At the PBEsol level, Pd3Sb4 in C2/m, No. 12 shows a unit cell volume (Z = 2) of 294.1 Å³ and a volume per atom of 21.01 Å³.
At the PBEsol level, Ti2W2Co3PtSi8 in C2/m, No. 12 shows a unit cell volume (32 atoms) of 425.8 Å³.
At the revTPSS level, SiTe3 in P4/mmm, No. 123 shows a unit cell volume of 114.2 Å³, a number of formula units Z of 1 and a volume per atom of 28.56 Å³.
According to PBEsol, CuRh3 in P4/mmm has a unit cell volume of 52.17 Å³ and a number of atoms in the cell of 4.
According to PBE+D3(BJ), HfTe2 (hafnium ditelluride) in P-3m1, No. 164 has a unit cell volume (3 atoms) of 85.66 Å³.
According to r2SCAN, Ni3CuAl3 in R3m, No. 160 has a unit cell volume (hexagonal axes, 21 atoms) of 261.3 Å³.
According to r2SCAN, Ta2Ir5Si in P4/mmm, No. 123 has a unit cell volume of 488.3 Å³, a number of formula units Z of 4 and a volume per atom of 15.26 Å³.
According to r2SCAN+U, CaInMoF6 in P-31c, No. 163 has a unit cell volume (18 atoms) of 332.8 Å³.
At the LDA level, MnPd2Pb in Fm-3m, No. 225 shows a unit cell volume (Z = 4) of 260.6 Å³.
At the PBEsol level, AlIn3N2PAs in Cm, No. 8 shows a unit cell volume (Z = 2) of 309.0 Å³ and a volume per atom of 19.31 Å³.
At the PBE level, ordered Sn0.2Si0.3Ge0.5 in I-4m2, No. 119 shows a unit cell volume (20 atoms) of 501.4 Å³.
At the LDA level, BaSrSe2O6 in R-3 shows a unit cell volume (hexagonal axes) of 509.5 Å³, a number of atoms in the cell of 30 and a volume per atom of 16.98 Å³.